compound, symmetry, theory, remark, result
tetragonal Al8Cu4Lu, I4/mmm, GGA-PBEsol, -, cell volume 382.8 Å³; number of formula units Z 2
Co3Al2, R-3m, HSE, doubtful, "volume of the conventional unit cell (hexagonal axes, Z = 6) 406.0 Å³"
triclinic HgO3V, P-1, PET-OMat-S+D3(BJ) (machine-learned potential), -, cell volume (Z = 2) 148.7 Å³
CsRbSb2F8, C2, SevenNet-l3i5+D3(BJ) (machine-learned potential), doubtful: it relaxed to a cell whose proportions differ from the given one's by over 8%, cell volume V 473.4 Å³; number of atoms in the cell 24; volume per atom 19.73 Å³
rhombohedral Ga2HgO6Pb2, R-3m, MACE-MPA-0 (machine-learned potential), -, cell volume (hexagonal axes) 582.6 Å³; number of formula units Z 3
monoclinic Al6As6BiIn2Sb, Cm, r²SCAN, -, unit-cell volume (32 atoms) 835.2 Å³
monoclinic Ca2HoO6Ta, P21/c, r²SCAN, -, unit cell volume 259.6 Å³; number of formula units Z 2; volume per atom 12.98 Å³
rhombohedral Ag2GaIn, R-3m, r²SCAN, -, "unit cell volume (hexagonal axes, 12 atoms) 227.3 Å³"
La3Zr5Ta2, Pmmn, r²SCAN, -, unit cell volume 2048 Å³; number of atoms in the cell 80
orthorhombic Ge2O6Zr, Immm, SevenNet-l3i5+D3(BJ) (machine-learned potential), -, cell volume 182.8 Å³; number of formula units Z 2
tetragonal AlNaTe2, I-42d, r²SCAN+rVV10, -, unit cell volume (Z = 4) 527.2 Å³
trigonal Ac2S2Te, P-3m1, GGA-PBEsol, -, conventional cell volume (Z = 1) 160.3 Å³
orthorhombic As2Ga3N, Imm2, PET-MAD-S 1.6 (machine-learned potential), -, volume of the conventional unit cell 219.9 Å³; number of formula units Z 2
rhombohedral BiSiTe3, R-3, rev-vdW-DF2, -, "volume of the conventional unit cell (hexagonal axes, 30 atoms) 1000 Å³"
tetragonal CdMgTe4Zn2, I-42m, r²SCAN, -, unit cell volume 505.3 Å³; number of formula units Z 2
trigonal BaCaIrZn6, P3m1, HSE, -, unit cell volume 185.0 Å³; number of formula units Z 1